Calculated properties

- KNa2GdI6 [No. 5]: r2SCAN+rVV10 m_h at 2° to [100] 1.3 m_e, b-axis hole mass m_h,b 1.5 m_e, hole effective mass m_h* at 2° from the (001) normal 16 m_e
- Nd2Mo4O15 [No. 2]: r²SCAN hole effective mass along [100] 4.5 m_e
- KB5O7(OH)2 [No. 14]: r²SCAN hole effective mass m_h* at 17° from the (001) normal 5.0 m_e, b-axis hole mass m_h,b 8.4 m_e, m_h at 17° to [100] 13 m_e
- C19H13N5O2 [No. 9]: r2SCAN+rVV10 hole effective mass m_h* at 15° from the (100) normal 7.8 m_e, hole band mass in a direction inclined at 15° to [001] 10 m_e, b-axis hole mass m_h,b 23 m_e